Calculated properties

When Sc2Zn3Si in Fmmm is calculated with r²SCAN, the density is 5.19 g/cm³. We ran r2SCAN+rVV10 with HSE06 band edges on N on S's site in 2H-WS2 in P63/mmc (in the growth that favours it most) and found that its formation energy with Fermi level in mid gap is 0.86 eV. We ran r²SCAN on TiVAl4 in P4/nmm and found that its formation energy is -0.34 eV per atom. We ran r2SCAN with spin–orbit coupling on p-type carriers in Ti₂SrO₅ in No. 5 and found that its highest power factor over relaxation time (300 K) is 6.7 ×10¹⁰ W/(m K² s), its highest power factor over relaxation time (600 K) is 10 ×10¹⁰ W/(m K² s) and its highest power factor over relaxation time (900 K) is 13 ×10¹⁰ W/(m K² s). When Y3GaN in Pm-3m (+0.8% uniaxial strain along [001]) is calculated with MACE-MPA-0 (machine-learned potential), the energy relative to the unstrained cell is 0.619 meV/atom and the uniaxial stress, positive in tension is 1.149 GPa. When Pt₂PdPu in No. 123 is calculated with r²SCAN, the volume is 17.6 Å³ per atom. When PdSr₂O₄ in No. 55 is calculated with r²SCAN, the highest polar longitudinal frequency is 594 cm-1. We ran r2SCAN+rVV10 on Rb₃P₂Cl₉ in No. 164 and found that its energy above hull is 7 meV/atom, its cohesive energy is 3.00 eV/atom and its density is 2.85 g/cm³. We ran SevenNet-l3i5 (machine-learned potential) on SnAg₂Mg in No. 123 and found that its shear modulus (Hill average) is 8.19 GPa, its Young's modulus (Hill average) is 23.53 GPa, its elastic constant C11 is 79.46 GPa, its elastic constant C12 is 47.90 GPa, its elastic constant C13 is 55.37 GPa and its elastic constant C33 is 79.64 GPa. We ran r2SCAN+rVV10 on non-crystalline In₂O₃-SnO₂-Ga₂O₃-ZnO (26 mol% ZnO, 21.2 mol% In₂O₃ and 15.8 mol% Ga₂O₃, balance SnO₂) (remark: a learned potential made the glass) and found that its harmonic heat capacity (100 K) is 0.178 J/(g K), its harmonic heat capacity (150 K) is 0.260 J/(g K), its harmonic heat capacity (200 K) is 0.323 J/(g K), its harmonic heat capacity (250 K) is 0.371 J/(g K), its harmonic heat capacity (300 K) is 0.405 J/(g K) and its harmonic heat capacity (400 K) is 0.448 J/(g K). We ran r2SCAN with spin–orbit coupling on MgCuLiS₂ in No. 49 and found that its valence spin splitting is 0.00 meV, its valence spin splitting coefficient α is 0.00 eV Å, its conduction spin splitting is 0.00 meV and its conduction spin splitting coefficient α is 0.00 eV Å. We ran r²SCAN on AlCuSr₂ in No. 38 and found that its elastic constant (C11) is 54.7 GPa, its elastic constant (C12) is 17.1 GPa, its elastic constant (C13) is 17.6 GPa, its elastic constant (C22) is 51.6 GPa, its elastic constant (C23) is 25.5 GPa and its elastic constant (C33) is 43.4 GPa. When B2 AlCo is calculated with HSE06+D3, the volume is 11.2 Å³ per atom. When RbCs₂P₂ in No. 15 is calculated with r2SCAN+rVV10, the states at the Fermi level per eV per atom of its element (P 3p) is 0.32. We ran r²SCAN on UTl₂LiS₄ in No. 10 and found that its net magnetic moment is 0.00 μB per atom. We ran r2SCAN+rVV10 on SrCsBr₂Cl in No. 123 and found that its electron density of states mass is 0.38 m_e, its effective density of conduction states at 300 K is 5.9e+18 per cm³, its distance to the next conduction band is 0.58 eV, its hole mass is 2.0 m_e, its hole density of states mass is 3.7 m_e and its effective density of valence states at 300 K is 1.8e+20 per cm³. We ran HSE06 on KCa₂Mo₂O₈(OH)·H₂O in No. 8 and found that its calculated least direct gap is 6.03 eV, its calculated band gap with spin-orbit coupling is 5.99 eV, its density is 3.03 g/cm³ and its energy above competing phases is -4 meV/atom. We ran r²SCAN on ordered Ta₁.₅Nb₃.₅Pd₈ in No. 47 and found that its density is 11.68 g/cm³, its energy above competing phases is 22 meV/atom, its cohesive energy is 5.57 eV/atom and its states at Fermi level is 0.61 per eV per atom. When Gd₅As₂O₁₀I in No. 12 is calculated with r²SCAN, the quadrupole coupling size (I) is 255 MHz and the highest NQR line (I) is 76.3 MHz. We ran r²SCAN on Au₈Cu₂Sc in No. 12 and found that its resistivity times mean free path along worst axis is 18.2 ×10⁻¹⁶ Ω m². We ran r²SCAN on Al₃Cu₂NiTi₂Hf in No. 38 and found that its colour CIELAB (L*) is 79, its colour CIELAB (a*) is -1, its colour CIELAB (b*) is 7 and its colour CIELAB (C*) is 7. We ran WC on Ga₂Li₂SeS₃ in No. 5 (remark: doubtful: it includes the strain energy of another functional's geometry) and found that its energy of mixing from LiGaS2 and LiGaSe2 in the I-42d structure is 3.015 meV/atom. We ran r²SCAN on Au₂PtMg₆ in No. 189 and found that its elastic constant (C11) is 107 GPa, its elastic constant (C12) is 56.6 GPa, its elastic constant (C13) is 64.6 GPa, its elastic constant (C33) is 84.1 GPa and its elastic constant (C44) is 43.1 GPa. When Heusler LuPd2In in Fm-3m is calculated with r²SCAN, the strongest Raman line is 88 cm-1.